Calculated properties

DFT-r2SCAN run on LiSrBO3 in P21/c, at 300 K finished: size of cubic forces relative to harmonic forces in per cent for classical thermal motion = 15, four-phonon percentage of the total scattering rate of heat-carrying phonons = 8, coherence contribution to lattice thermal conductivity in percent = 10
DFT-r2SCAN run on monoclinic YBiO4 in C2/c, 600 K finished: size of cubic forces relative to harmonic forces in per cent for classical thermal motion = 22, four-phonon percentage of the total scattering rate of heat-carrying phonons = 11, coherence contribution to lattice thermal conductivity in percent = 23
DFT-r2SCAN run on orthorhombic Ag2GaSbS4 in Pmn21, 300 K finished: size of cubic forces relative to harmonic forces in per cent for classical thermal motion = 23, four-phonon percentage of the total scattering rate of heat-carrying phonons = 17, coherence contribution to lattice thermal conductivity in percent = 18
DFT-r2SCAN run on orthorhombic Ca5Sn2P6 in Pbam, 300 K finished: size of cubic forces relative to harmonic forces in per cent for classical thermal motion = 19, four-phonon percentage of the total scattering rate of heat-carrying phonons = 6, coherence contribution to lattice thermal conductivity in percent = 11
r2SCAN+rVV10 run on monoclinic K2SrCeSe4 in P2/m, 300 K finished: size of cubic forces relative to harmonic forces in per cent for classical thermal motion = 21, four-phonon percentage of the total scattering rate of heat-carrying phonons = 14, coherence contribution to lattice thermal conductivity in percent = 5
r2SCAN+U run on CaFeTi(PO4)3 in R3c, at 300 K finished: size of cubic forces relative to harmonic forces in per cent for classical thermal motion = 13
DFT-r2SCAN run on EuCuTeO6 in P-31c, at 300 K finished: size of cubic forces relative to harmonic forces in per cent for classical thermal motion = 15, four-phonon percentage of the total scattering rate of heat-carrying phonons = 3, coherence contribution to lattice thermal conductivity in percent = 3
DFT-r2SCAN run on orthorhombic ordered Sn0.875Ge0.125O2 in Immm, 300 K finished: size of cubic forces relative to harmonic forces in per cent for classical thermal motion = 13, four-phonon percentage of the total scattering rate of heat-carrying phonons = 4
DFT-r2SCAN run on Ti5Ge4 in Pnma, at 300 K finished: size of cubic forces relative to harmonic forces in per cent for classical thermal motion = 14, four-phonon percentage of the total scattering rate of heat-carrying phonons = 4, coherence contribution to lattice thermal conductivity in percent = 6
DFT-r2SCAN run on Ca2CuRuO6 in P21/c, at 600 K finished: size of cubic forces relative to harmonic forces in per cent for classical thermal motion = 26, four-phonon percentage of the total scattering rate of heat-carrying phonons = 15, coherence contribution to lattice thermal conductivity in percent = 32
r2SCAN+U run on rhombohedral KNiP3O9 in R3, 600 K finished: size of cubic forces relative to harmonic forces in per cent for classical thermal motion = 19, four-phonon percentage of the total scattering rate of heat-carrying phonons = 18, coherence contribution to lattice thermal conductivity in percent = 22
DFT-r2SCAN run on BaInIO6 in P312, at 600 K finished: size of cubic forces relative to harmonic forces in per cent for classical thermal motion = 19, four-phonon percentage of the total scattering rate of heat-carrying phonons = 15, coherence contribution to lattice thermal conductivity in percent = 11
DFT-r2SCAN run on monoclinic Sr3CaIr2O9 in P21/c, 600 K finished: size of cubic forces relative to harmonic forces in per cent for classical thermal motion = 22, four-phonon percentage of the total scattering rate of heat-carrying phonons = 14, coherence contribution to lattice thermal conductivity in percent = 34
r2SCAN+rVV10 run on monoclinic gallium(III) telluride in Cc, 300 K finished: size of cubic forces relative to harmonic forces in per cent for classical thermal motion = 18, four-phonon percentage of the total scattering rate of heat-carrying phonons = 12, coherence contribution to lattice thermal conductivity in percent = 2
DFT-r2SCAN run on cubic ZnMnCr4Se8 in F-43m, 300 K finished: size of cubic forces relative to harmonic forces in per cent for classical thermal motion = 17, four-phonon percentage of the total scattering rate of heat-carrying phonons = 5, coherence contribution to lattice thermal conductivity in percent = 2
DFT-r2SCAN run on tetragonal TiTaC2 in P4/mmm, 300 K finished: size of cubic forces relative to harmonic forces in per cent for classical thermal motion = 10, four-phonon percentage of the total scattering rate of heat-carrying phonons = 4, coherence contribution to lattice thermal conductivity in percent = 0.00
DFT-r2SCAN run on phe-beryllium phosphorus nitride, 600 K finished: size of cubic forces relative to harmonic forces in per cent for classical thermal motion = 15, four-phonon percentage of the total scattering rate of heat-carrying phonons = 4, coherence contribution to lattice thermal conductivity in percent = 3
DFT-r2SCAN run on monoclinic Mn2TiSe4 in Cm, 300 K finished: size of cubic forces relative to harmonic forces in per cent for classical thermal motion = 21, four-phonon percentage of the total scattering rate of heat-carrying phonons = 7, coherence contribution to lattice thermal conductivity in percent = 15
DFT-r2SCAN run on monticellite (calcium magnesium orthosilicate) in Pnma, 600 K finished: size of cubic forces relative to harmonic forces in per cent for classical thermal motion = 20, four-phonon percentage of the total scattering rate of heat-carrying phonons = 10, coherence contribution to lattice thermal conductivity in percent = 18
r2SCAN+U run on monoclinic CrNb2O6 in C2/c, 600 K finished: size of cubic forces relative to harmonic forces in per cent for classical thermal motion = 21, four-phonon percentage of the total scattering rate of heat-carrying phonons = 13, coherence contribution to lattice thermal conductivity in percent = 25
DFT-r2SCAN run on monoclinic BiRuSe in P21/c, 600 K finished: size of cubic forces relative to harmonic forces in per cent for classical thermal motion = 19, four-phonon percentage of the total scattering rate of heat-carrying phonons = 4, coherence contribution to lattice thermal conductivity in percent = 2
r2SCAN+U run on trigonal NiTiTeO6 in P-31c, 600 K finished: size of cubic forces relative to harmonic forces in per cent for classical thermal motion = 18, four-phonon percentage of the total scattering rate of heat-carrying phonons = 10, coherence contribution to lattice thermal conductivity in percent = 14
DFT-r2SCAN run on triclinic CaPdVO5 in P-1, 300 K finished: size of cubic forces relative to harmonic forces in per cent for classical thermal motion = 16, four-phonon percentage of the total scattering rate of heat-carrying phonons = 14, coherence contribution to lattice thermal conductivity in percent = 14
DFT-r2SCAN run on monoclinic Ba(N3)Cl in P21/m, 300 K finished: size of cubic forces relative to harmonic forces in per cent for classical thermal motion = 17